formula, symmetry, system, experimental value, method, remark, result
CsSc2Zr2N5, "R-3m, rhombohedral", -, -, "r²SCAN, harmonic", -, "upper-to-lower edge frequency ratio of the lowest phonon band gap (r2SCAN, 1 if no gap) 1; zero-point energy (ZPE) calculated with r2SCAN 62.6 meV per atom; phonon entropy at 298 K calculated with r2SCAN 199 J/(mol K)"
MgRuCuZn, "Pmmm, orthorhombic", -, -, r²SCAN, -, energy above the convex hull 70 meV per atom; energy of cohesion 3.43 eV atom⁻¹; D(EF) 0.40 per eV per atom; Sommerfeld parameter γ from the bare DOS at EF 3.80 mJ/(mol K²); density 7.71 g/cm³
Sr3Pt3Bi4, I-43d, -, -, r²SCAN+rVV10, -, energy above the convex hull 79 meV per atom; energy of cohesion 4.16 eV atom⁻¹; D(EF) 0.69 per eV per atom; Sommerfeld parameter γ from the bare DOS at EF 16.2 mJ/(mol K²); density 10.24 g/cm³; formation energy per atom including spin-orbit coupling -0.683 eV atom⁻¹
La2Pt5Cu5, Pmmm, -, -, r²SCAN, -, energy above the convex hull 2 meV per atom; energy of cohesion 5.33 eV atom⁻¹; D(EF) 0.41 per eV per atom; Sommerfeld parameter γ from the bare DOS at EF 11.6 mJ/(mol K²); density 12.84 g/cm³; formation energy per atom including spin-orbit coupling -0.672 eV atom⁻¹
MnCu3Zn4, "Pmma, orthorhombic", -, -, r²SCAN, -, energy above the convex hull 34 meV per atom; energy of cohesion 2.69 eV atom⁻¹; D(EF) 0.29 per eV per atom; Sommerfeld parameter γ from the bare DOS at EF 5.52 mJ/(mol K²); density 8.18 g/cm³
FeAlF6, "R-3, rhombohedral", -, -, r²SCAN+U, -, lattice vibrational entropy at 50 K 6.4 J/(mol K); lattice vibrational entropy at 100 K 32.8 J/(mol K); lattice vibrational entropy at 200 K 97.6 J/(mol K); lattice vibrational entropy at 298 K 154.4 J/(mol K); lattice vibrational entropy at 600 K 276.0 J/(mol K); lattice vibrational entropy at 1000 K 373.6 J/(mol K)
RbK3Au2As2, Pm, -, -, r²SCAN+rVV10, -, lattice vibrational entropy at 50 K 76.8 J/(mol K); lattice vibrational entropy at 100 K 173.6 J/(mol K); lattice vibrational entropy at 200 K 296.8 J/(mol K); lattice vibrational entropy at 298 K 373.6 J/(mol K); lattice vibrational entropy at 600 K 511.2 J/(mol K); lattice vibrational entropy at 1000 K 612.8 J/(mol K)
NiAs-type BaO, P63/mmc, -, "BaO (Fm-3m): linear thermal expansion coefficient = 12.8 10⁻⁶/K, linear thermal expansion coefficient = 17.8 10⁻⁶/K (mean); BaO (NaCl type, Fm-3m): linear thermal expansion coefficient = 12.8 10⁻⁶/K (mean coefficient on heating, labelled alpha-1000); BaO (rock salt, Fm-3m): Grüneisen parameter = 1.555 (280 K), heat capacity = 47.28 J/(mol K) (298 K)", PBEsol, -, lowest optical-branch frequency at the BZ center (negative for an imaginary mode) 81.80 cm⁻¹; mean linear thermal expansivity at room temperature 15.63 ppm/K; linear thermal expansivity normal to the c-axis at room temperature 16.14 ppm/K; linear thermal expansivity along c at room temperature 14.63 ppm/K; mode-averaged Grüneisen parameter at room temperature 1.840; Cp at room temperature 47.64 J/(mol K)
Ti6ZnSn, "P4/mmm, tetragonal", +0.75% biaxial strain in the (001) plane, -, PBEsol+DMFT, -, coefficient of the T-linear term in the electronic heat capacity 27.824 mJ/(mol K²)
NiPS, "P2_13, cubic", -, -, r²SCAN, -, CV at 50 K 6.6 J/(mol K); CV at 100 K 28.5 J/(mol K); CV at 200 K 55.5 J/(mol K); CV at 298 K 64.8 J/(mol K); CV at 600 K 72.0 J/(mol K); CV at 1000 K 73.8 J/(mol K)
Tl2NiAs4Se8, P-1, -, -, "r²SCAN+rVV10, harmonic, at constant volume", -, "constant-volume heat capacity at 298 K (r2SCAN, harmonic approximation) 357 J/(mol K)"
Ru2Co2Ni, "I4mm, tetragonal", -, -, PBEsol+DMFT, -, coefficient of the T-linear term in the electronic heat capacity 30.210 mJ/(mol K²)
BaMgIn2Sn, "Imm2, orthorhombic", -, -, r²SCAN, -, energy above the convex hull 43 meV per atom; energy of cohesion 2.86 eV atom⁻¹; D(EF) 0.26 per eV per atom; Sommerfeld parameter γ from the bare DOS at EF 3.05 mJ/(mol K²); density 5.66 g/cm³; formation energy per atom including spin-orbit coupling -0.507 eV atom⁻¹
FeIr3, "Pm-3m, cubic", +0.75% uniaxial strain along [110], -, PBEsol+DMFT, -, coefficient of the T-linear term in the electronic heat capacity 14.764 mJ/(mol K²)
Hg3OsF6, C2/m, -, -, r²SCAN+rVV10, -, energy above the convex hull 26 meV per atom; energy of cohesion 3.15 eV atom⁻¹; D(EF) 0.09 per eV per atom; Sommerfeld parameter γ from the bare DOS at EF 2.1 mJ/(mol K²); density 9.32 g/cm³; formation energy per atom including spin-orbit coupling -1.538 eV atom⁻¹
TiSn2Se6, R-3, on the lattice of TiSn2S6, -, PBEsol+DMFT, "doubtful: differences from other cells or methods may come from unequal k-meshes, smearings or other settings", coefficient of the T-linear term in the electronic heat capacity 4.752 mJ/(mol K²)